DFT results

## Sr₂ZnBiN [P4/mmm]
r2SCAN meta-GGA results
electric field gradient Vzz at Sr: -8.12 ×10²¹ V/m²
Sr quadrupolar asymmetry parameter ηQ: 0.59
magnitude of CQ(Sr): 59.9 MHz
position of the highest-frequency peak in the strontium NQR spectrum: 9.69 MHz
electric field gradient Vzz at Zn: -14.4 ×10²¹ V/m²
Zn quadrupolar asymmetry parameter ηQ: 0.00

## C15H17NO2 [P21]
r2SCAN+rVV10 results
electric field gradient Vzz at N: -7.44 ×10²¹ V/m²
N quadrupolar asymmetry parameter ηQ: 0.13
magnitude of CQ(N): 3.68 MHz
position of the highest-frequency peak in the nitrogen NQR spectrum: 2.88 MHz

## BaScPd₂Ga₂ [P3̄m1]
r2SCAN meta-GGA results
electric field gradient Vzz at Ga: 9.80 ×10²¹ V/m²
Ga quadrupolar asymmetry parameter ηQ: 0.00
magnitude of CQ(Ga): 40.5 MHz
position of the highest-frequency peak in the gallium NQR spectrum: 20.3 MHz

## GaHCl₂ [C2/c]
r2SCAN+rVV10 results
electric field gradient Vzz at Ga: -19.3 ×10²¹ V/m²
Ga quadrupolar asymmetry parameter ηQ: 0.40
magnitude of CQ(Ga): 79.7 MHz
position of the highest-frequency peak in the gallium NQR spectrum: 40.9 MHz
electric field gradient Vzz at H: 1.22 ×10²¹ V/m²
H quadrupolar asymmetry parameter ηQ: 0.01

## Ca₂Ir₃AgGe₄ [P4̄m2]
r2SCAN meta-GGA results
electric field gradient Vzz at Ca: 1.36 ×10²¹ V/m²
Ca quadrupolar asymmetry parameter ηQ: 0.49
magnitude of CQ(Ca): 1.35 MHz
position of the highest-frequency peak in the calcium NQR spectrum: 0.281 MHz
electric field gradient Vzz at Ag: 9.30 ×10²¹ V/m²
Ag quadrupolar asymmetry parameter ηQ: 0.00

## Na₃PaTi₂S₆ [C2/m]
r2SCAN meta-GGA results
electric field gradient Vzz at Ti: -2.47 ×10²¹ V/m²
Ti quadrupolar asymmetry parameter ηQ: 0.94
magnitude of CQ(Ti): 14.8 MHz
position of the highest-frequency peak in the titanium NQR spectrum: 2.86 MHz

## TiAl2Ge [I4/mmm]
r2SCAN meta-GGA results
electric field gradient Vzz at Ti: -4.03 ×10²¹ V/m²
Ti quadrupolar asymmetry parameter ηQ: 0.00
magnitude of CQ(Ti): 24.0 MHz
position of the highest-frequency peak in the titanium NQR spectrum: 5.15 MHz
electric field gradient Vzz at Al: 0.55 ×10²¹ V/m²
Al quadrupolar asymmetry parameter ηQ: 0.00

## Ba₃In₂Al₃ [P6₃/mmc]
r2SCAN meta-GGA results
electric field gradient Vzz at In: -2.32 ×10²¹ V/m²
In quadrupolar asymmetry parameter ηQ: 0.00
magnitude of CQ(In): 43.3 MHz
position of the highest-frequency peak in the indium NQR spectrum: 7.21 MHz
electric field gradient Vzz at Al: 0.78 ×10²¹ V/m²
Al quadrupolar asymmetry parameter ηQ: 0.72

## Y₂(SeO₄)₃ [R3̄c]
r2SCAN meta-GGA results
electric field gradient Vzz at Y: 0.79 ×10²¹ V/m²
Y quadrupolar asymmetry parameter ηQ: 0.00
electric field gradient Vzz at Se: 1.50 ×10²¹ V/m²
Se quadrupolar asymmetry parameter ηQ: 0.22

## Nb₂V₃W₂ [C2/m]
r2SCAN meta-GGA results
electric field gradient Vzz at Nb: -6.72 ×10²¹ V/m²
Nb quadrupolar asymmetry parameter ηQ: 0.13
magnitude of CQ(Nb): 52.0 MHz
position of the highest-frequency peak in the niobium NQR spectrum: 8.65 MHz
electric field gradient Vzz at W: -8.12 ×10²¹ V/m²
W quadrupolar asymmetry parameter ηQ: 0.46

## SrMgAu₁₀ [Pmmm]
r2SCAN meta-GGA results
electric field gradient Vzz at Sr: 4.22 ×10²¹ V/m²
Sr quadrupolar asymmetry parameter ηQ: 0.71
magnitude of CQ(Sr): 31.1 MHz
position of the highest-frequency peak in the strontium NQR spectrum: 4.97 MHz
electric field gradient Vzz at Mg: 2.02 ×10²¹ V/m²
Mg quadrupolar asymmetry parameter ηQ: 0.50

## LaPdAu₄ [F4̄3m]
r2SCAN meta-GGA results
electric field gradient Vzz at La: 0.00 ×10²¹ V/m²
electric field gradient Vzz at Pd: 0.00 ×10²¹ V/m²

## La₈GeSe₇ [Fm3̄m]
r2SCAN+rVV10 results
electric field gradient Vzz at Ge: 0.00 ×10²¹ V/m²

## NiZr₆N₄ [Cmcm]
r2SCAN meta-GGA results
electric field gradient Vzz at Ni: 5.69 ×10²¹ V/m²
Ni quadrupolar asymmetry parameter ηQ: 0.58
magnitude of CQ(Ni): 22.3 MHz
position of the highest-frequency peak in the nickel NQR spectrum: 11.8 MHz

## KUSbO₆ [Ima2]
r2SCAN meta-GGA results
electric field gradient Vzz at K: 2.92 ×10²¹ V/m²
K quadrupolar asymmetry parameter ηQ: 0.11
magnitude of CQ(K): 4.26 MHz
position of the highest-frequency peak in the potassium NQR spectrum: 2.14 MHz
electric field gradient Vzz at U: -28.0 ×10²¹ V/m²
U quadrupolar asymmetry parameter ηQ: 0.04

## ordered inverse spinel Zn₂TiO₄
r2SCAN meta-GGA results
electric field gradient Vzz at Ti: -0.66 ×10²¹ V/m²
Ti quadrupolar asymmetry parameter ηQ: 0.07
magnitude of CQ(Ti): 3.93 MHz
position of the highest-frequency peak in the titanium NQR spectrum: 0.842 MHz

## Zn₄Ga [R3̄m]
r2SCAN meta-GGA results
electric field gradient Vzz at Ga: -4.10 ×10²¹ V/m²
Ga quadrupolar asymmetry parameter ηQ: 0.00
magnitude of CQ(Ga): 16.9 MHz
position of the highest-frequency peak in the gallium NQR spectrum: 8.47 MHz

## C₆H₈ClCuN₂ [C2/c]
r2SCAN+rVV10 results
electric field gradient Vzz at Cu: -6.24 ×10²¹ V/m²
Cu quadrupolar asymmetry parameter ηQ: 0.91
magnitude of CQ(Cu): 33.2 MHz
position of the highest-frequency peak in the copper NQR spectrum: 18.7 MHz
electric field gradient Vzz at Cl: -6.35 ×10²¹ V/m²
Cl quadrupolar asymmetry parameter ηQ: 0.32

## Y₁₂Ni₆Sn [Im3̄]
r2SCAN meta-GGA results
electric field gradient Vzz at Sn: 0.00 ×10²¹ V/m²

## Ca₈Ga₂Sn [C2/m]
r2SCAN meta-GGA results
electric field gradient Vzz at Ga: -3.94 ×10²¹ V/m²
Ga quadrupolar asymmetry parameter ηQ: 0.63
magnitude of CQ(Ga): 16.3 MHz
position of the highest-frequency peak in the gallium NQR spectrum: 8.65 MHz

## La₃Rh₉B₂As [P3̄m1]
r2SCAN meta-GGA results
electric field gradient Vzz at B: 0.00 ×10²¹ V/m²
electric field gradient Vzz at As: -0.49 ×10²¹ V/m²
As quadrupolar asymmetry parameter ηQ: 0.00
magnitude of CQ(As): 3.70 MHz
position of the highest-frequency peak in the arsenic NQR spectrum: 1.85 MHz

## Y6N3SeS2 [C2/m]
r2SCAN meta-GGA results
electric field gradient Vzz at Se: 4.78 ×10²¹ V/m²
Se quadrupolar asymmetry parameter ηQ: 0.08
electric field gradient Vzz at S: 2.41 ×10²¹ V/m²
S quadrupolar asymmetry parameter ηQ: 0.04
magnitude of CQ(S): 4.04 MHz
position of the highest-frequency peak in the sulfur NQR spectrum: 2.02 MHz

## MgNb₂Rh₂ [P4/mbm]
r2SCAN meta-GGA results
electric field gradient Vzz at Mg: 0.90 ×10²¹ V/m²
Mg quadrupolar asymmetry parameter ηQ: 0.00
magnitude of CQ(Mg): 4.33 MHz
position of the highest-frequency peak in the magnesium NQR spectrum: 1.30 MHz
electric field gradient Vzz at Nb: 6.91 ×10²¹ V/m²
Nb quadrupolar asymmetry parameter ηQ: 0.57

## CaSnB [P6̄m2]
r2SCAN meta-GGA results
electric field gradient Vzz at Ca: 1.08 ×10²¹ V/m²
Ca quadrupolar asymmetry parameter ηQ: 0.00
magnitude of CQ(Ca): 1.06 MHz
position of the highest-frequency peak in the calcium NQR spectrum: 0.228 MHz
electric field gradient Vzz at B: -0.08 ×10²¹ V/m²
B quadrupolar asymmetry parameter ηQ: 0.00

## Li6Eu2P5 [I4/mmm]
r2SCAN meta-GGA results
electric field gradient Vzz at Eu: 6.72 ×10²¹ V/m²
Eu quadrupolar asymmetry parameter ηQ: 0.00
magnitude of CQ(Eu): 147 MHz
position of the highest-frequency peak in the europium NQR spectrum: 44.0 MHz

## V2RhPd [P4/mmm]
r2SCAN meta-GGA results
electric field gradient Vzz at Pd: 1.94 ×10²¹ V/m²
Pd quadrupolar asymmetry parameter ηQ: 0.00
magnitude of CQ(Pd): 30.9 MHz
position of the highest-frequency peak in the palladium NQR spectrum: 9.27 MHz

## vacancy-ordered double perovskite Rb₂TeBr₆
r2SCAN+rVV10 results
electric field gradient Vzz at Rb: 0.00 ×10²¹ V/m²
electric field gradient Vzz at Te: 0.00 ×10²¹ V/m²
electric field gradient Vzz at Br: 35.9 ×10²¹ V/m²
Br quadrupolar asymmetry parameter ηQ: 0.00
magnitude of CQ(Br): 268 MHz
position of the highest-frequency peak in the bromine NQR spectrum: 134 MHz

## tetragonal CuI
r2SCAN+rVV10 results
electric field gradient Vzz at Cu: -0.83 ×10²¹ V/m²
Cu quadrupolar asymmetry parameter ηQ: 0.00
magnitude of CQ(Cu): 4.44 MHz
position of the highest-frequency peak in the copper NQR spectrum: 2.22 MHz
electric field gradient Vzz at I: 13.9 ×10²¹ V/m²
I quadrupolar asymmetry parameter ηQ: 0.00

## SrMg4 [I4/m]
r2SCAN meta-GGA results
electric field gradient Vzz at Sr: -1.45 ×10²¹ V/m²
Sr quadrupolar asymmetry parameter ηQ: 0.00
magnitude of CQ(Sr): 10.7 MHz
position of the highest-frequency peak in the strontium NQR spectrum: 1.78 MHz
electric field gradient Vzz at Mg: -0.37 ×10²¹ V/m²
Mg quadrupolar asymmetry parameter ηQ: 0.66

## Ba₄Rh [Cmmm]
r2SCAN+rVV10 results
electric field gradient Vzz at Rh: -3.48 ×10²¹ V/m²
Rh quadrupolar asymmetry parameter ηQ: 0.95

## Na₂CuV₂O₄F₆·2H₂O [P2₁/c]
r2SCAN+U results
electric field gradient Vzz at Na: 0.56 ×10²¹ V/m²
Na quadrupolar asymmetry parameter ηQ: 0.73
magnitude of CQ(Na): 1.42 MHz
position of the highest-frequency peak in the sodium NQR spectrum: 0.768 MHz
electric field gradient Vzz at Cu: -21.2 ×10²¹ V/m²
Cu quadrupolar asymmetry parameter ηQ: 0.50

## CsPbYI6 [P312]
r2SCAN+rVV10 results
electric field gradient Vzz at Y: -1.12 ×10²¹ V/m²
Y quadrupolar asymmetry parameter ηQ: 0.00
electric field gradient Vzz at I: -16.2 ×10²¹ V/m²
I quadrupolar asymmetry parameter ηQ: 0.47
magnitude of CQ(I): 269 MHz
position of the highest-frequency peak in the iodine NQR spectrum: 77.8 MHz